Crystal & Symmetry & Functional & Remark & Energy above hull [meV/atom] & Density [g/cm³] & Formation energy with spin-orbit coupling [eV/atom] \\
\hline
Cs$_{3}$PrAc$_{2}$O$_{6}$ (cesium praseodymium actinium oxide) & C2/m & r2SCAN meta-GGA & 4f levels left out & 5 & 6.80 & -2.709 \\